With PBEsol, we obtain for ZnAu$_2$Al in No. 8 a unit cell volume (8 atoms) of 126.6 Å³ and a volume per atom of 15.82 Å³. With r2SCAN+rVV10, we obtain for K$_3$Pm$_2$TbSe$_6$ in No. 12 a unit cell volume of 709.7 Å³ and a number of atoms in the cell of 24. Calculations on Hf3Se4Te2 in P-3m1 with PBE+D3(BJ) yield a unit cell volume of 230.6 Å³ and a number of atoms in the cell of 9. Calculations on Zr$_5$Bi$_4$ in No. 87 with r2SCAN+rVV10 yield a unit cell volume (18 atoms) of 485.5 Å³ and a volume per atom of 26.97 Å³. With r²SCAN, we obtain for Hf$_8$C$_2$N$_3$ in No. 12 a unit cell volume (Z = 2) of 378.8 Å³. Calculations on LaSbTe in No. 139 with PBE yield a unit cell volume (Z = 4) of 378.6 Å³ and a volume per atom of 31.55 Å³. Calculations on Ga$_4$P$_2$NAs in No. 6 with PBE yield a unit cell volume (Z = 1) of 151.0 Å³ and a volume per atom of 18.88 Å³. Calculations on hcp Zn in P63/mmc with PBEsol yield a unit cell volume (2 atoms) of 28.41 Å³.